DFT results

When chalcopyrite GaAlAs2 (space group I-42d) is calculated with r2SCAN + spin-orbit coupling, the thermoelectric power of the undoped crystal at 900 K is -268 μV/K. When orthorhombic Cu2GeS3 (copper germanium sulfide) (space group Imm2) is calculated with r2SCAN + spin-orbit coupling (remark: The undoped crystal's own electrons and holes change the coefficient by 10 μV/K or more up to 10²⁰ per cm³ at 300 K, up to 10²⁰ at 600 K and up to 10²¹ at 900 K, and the second set's often at heavier doping and lower temperature too. Those values, of which some even have their sign reversed, hang on the overlap, and on giving electrons and holes the same relaxation time. r2SCAN can close a real gap. HSE06 gives these bands a gap of 0.65 eV), the S_c (undoped, 300 K) is 12 μV/K, the S_c (undoped, 600 K) is 18 μV/K and the S_c (undoped, 900 K) is 39 μV/K. We ran r2SCAN + spin-orbit coupling on tetragonal Cd5TeS4 (space group I-4m2) (remark: The undoped crystal's own electrons and holes change the coefficient by 10 μV/K or more up to 10¹⁸ per cm³ at 900 K, and the second set's often at heavier doping and lower temperature too. Those values hang on the gap, and on giving electrons and holes the same relaxation time. r2SCAN usually makes a gap too narrow. HSE06 gives these bands a gap of 1.21 eV) and found that its Seebeck coefficient along a at zero doping and T = 600 K is -316 μV/K, its Seebeck coefficient along a at zero doping and T = 900 K is -186 μV/K, its S_c (undoped, 600 K) is -736 μV/K and its S_c (undoped, 900 K) is -510 μV/K. When trigonal BiAlAsO6 (space group P-31c) is calculated with HSE06 + spin-orbit coupling, the Seebeck coefficient along a at zero doping and T = 300 K is 0 μV/K, the Seebeck coefficient along a at zero doping and T = 600 K is 2 μV/K, the Seebeck coefficient along a at zero doping and T = 900 K is 8 μV/K, the S_c (undoped, 300 K) is 8 μV/K, the S_c (undoped, 600 K) is 7 μV/K and the S_c (undoped, 900 K) is 11 μV/K. When Bi2Ge3Te6 (space group R3m) is calculated with HSE06 + spin-orbit coupling, the Seebeck coefficient along a at zero doping and T = 300 K is 5 μV/K. When Sc4Te5S (space group C2/m) is calculated with r2SCAN + spin-orbit coupling (remark: The undoped crystal's own electrons and holes change the coefficient by 10 μV/K or more up to 10²¹ per cm³ at 300 K, up to 10²¹ at 600 K and up to 10²¹ at 900 K, and the second set's often at heavier doping and lower temperature too. Those values, of which some even have their sign reversed, hang on the overlap, and on giving electrons and holes the same relaxation time. r2SCAN can close a real gap), the Seebeck coefficient S of the undoped material at 600 K along the axis of second-highest conductivity is -15 μV/K and the Seebeck coefficient S of the undoped material at 900 K along the axis of second-highest conductivity is -30 μV/K. We ran r2SCAN + spin-orbit coupling on α-ruthenium tetraphosphide (remark: The undoped crystal's own electrons and holes change the coefficient by 10 μV/K or more up to 10¹⁹ per cm³ at 900 K, and the second set's often at heavier doping and lower temperature too. Those values hang on the gap, and on giving electrons and holes the same relaxation time. r2SCAN usually makes a gap too narrow. HSE06 gives these bands a gap of 1.49 eV) and found that its undoped Seebeck coefficient along the best-conducting direction at 600 K is 256 μV/K, its undoped Seebeck coefficient along the best-conducting direction at 900 K is 178 μV/K, its Seebeck coefficient S of the undoped material at 600 K along the axis of second-highest conductivity is -251 μV/K, its Seebeck coefficient S of the undoped material at 900 K along the axis of second-highest conductivity is -187 μV/K, its intrinsic thermopower along the third most conductive direction at 600 K is 385 μV/K and its intrinsic thermopower along the third most conductive direction at 900 K is 267 μV/K. We ran HSE06 + spin-orbit coupling on rhombohedral Ge2SeS (space group R3m) and found that its Seebeck coefficient along a at zero doping and T = 300 K is -784 μV/K, its Seebeck coefficient along a at zero doping and T = 600 K is -440 μV/K, its Seebeck coefficient along a at zero doping and T = 900 K is -315 μV/K, its S_c (undoped, 600 K) is 238 μV/K and its S_c (undoped, 900 K) is 167 μV/K. We ran HSE06 + spin-orbit coupling on Ba4Zr3S10 (space group I4/mmm) and found that its Seebeck coefficient along a at zero doping and T = 600 K is -785 μV/K, its Seebeck coefficient along a at zero doping and T = 900 K is -518 μV/K, its S_c (undoped, 600 K) is 1160 μV/K and its S_c (undoped, 900 K) is 803 μV/K. When Ag3Bi3TiS8 (space group R-3m) is calculated with r2SCAN + spin-orbit coupling (remark: The undoped crystal's own electrons and holes change the coefficient by 10 μV/K or more up to 10¹⁸ per cm³ at 600 K and up to 10¹⁹ at 900 K, and the second set's often at heavier doping and lower temperature too. Those values hang on the gap, and on giving electrons and holes the same relaxation time. r2SCAN usually makes a gap too narrow. HSE06 gives these bands a gap of 0.89 eV), the thermoelectric power of the undoped crystal at 300 K is 709 μV/K, the thermoelectric power of the undoped crystal at 600 K is 378 μV/K and the thermoelectric power of the undoped crystal at 900 K is 271 μV/K. We ran r2SCAN + spin-orbit coupling on 4H-zinc selenide (space group P63mc) and found that its thermoelectric power of the undoped crystal at 900 K is -748 μV/K. We ran HSE06 + spin-orbit coupling on TeS (space group P1) and found that its undoped Seebeck coefficient along the best-conducting direction at 600 K is 816 μV/K, its undoped Seebeck coefficient along the best-conducting direction at 900 K is 610 μV/K and its intrinsic thermopower along the third most conductive direction at 900 K is -45 μV/K. We ran r2SCAN + spin-orbit coupling on ruarsite (RuAsS) (remark: The undoped crystal's own electrons and holes change the coefficient by 10 μV/K or more up to 10¹⁹ per cm³ at 900 K, and the second set's often at heavier doping and lower temperature too. Those values hang on the gap, and on giving electrons and holes the same relaxation time. r2SCAN usually makes a gap too narrow. HSE06 gives these bands a gap of 1.51 eV) and found that its undoped Seebeck coefficient along the best-conducting direction at 600 K is -183 μV/K, its undoped Seebeck coefficient along the best-conducting direction at 900 K is -142 μV/K, its Seebeck coefficient S of the undoped material at 600 K along the axis of second-highest conductivity is 587 μV/K, its Seebeck coefficient S of the undoped material at 900 K along the axis of second-highest conductivity is 418 μV/K, its intrinsic thermopower along the third most conductive direction at 600 K is 13 μV/K and its intrinsic thermopower along the third most conductive direction at 900 K is -51 μV/K. We ran r2SCAN + spin-orbit coupling on tetragonal BaScSe2F (space group P4/mmm) and found that its thermoelectric power of the undoped crystal at 600 K is -134 μV/K and its thermoelectric power of the undoped crystal at 900 K is -112 μV/K. We ran r2SCAN + spin-orbit coupling on orthorhombic SrCaMgP2 (space group Cmc21) and found that its thermoelectric power of the undoped crystal at 900 K is -306 μV/K. We ran HSE06 + spin-orbit coupling on monoclinic CaP7 (space group P21/c) and found that its thermoelectric power of the undoped crystal at 900 K is -217 μV/K.